Compound & Space group & Functional & Result \\
\hline
Sr2C3 (strontium carbide) & Pnnm & r²SCAN & volume of the conventional unit cell (10 atoms) 173.0 Å³ \\
GaAlP2 (gallium aluminum phosphide) & Pmn2_1 & PBEsol & volume of the conventional unit cell 162.3 Å³; number of formula units Z 2 \\
K2UBr6 & Fm-3m & r²SCAN & volume of the conventional unit cell (36 atoms) 1309 Å³ \\
BaNiO3 (barium nickel oxide) & Pm-3m & MACE-MPA-0 (machine-learned potential) & volume of the conventional unit cell (Z = 1) 65.77 Å³; volume per atom 13.15 Å³ \\
Nb3Si (niobium silicide) & Cmcm & r²SCAN & volume of the conventional unit cell 274.2 Å³; number of formula units Z 4; volume per atom 17.14 Å³ \\
Pt-Au-In compound PtAu2In & P4/mmm & MACE-MPA-0 (machine-learned potential) & volume of the conventional unit cell (Z = 1) 71.78 Å³; volume per atom 17.95 Å³ \\
Zr-Ti-Ni compound ZrTiNi4 & Cmmm & MACE-MPA-0 (machine-learned potential) & volume of the conventional unit cell 163.5 Å³; number of atoms in the cell 12 \\
Sr2PtCuAs2 (strontium platinum copper arsenide) & P-6m2 & PBEsol & volume of the conventional unit cell 135.1 Å³; number of atoms in the cell 6 \\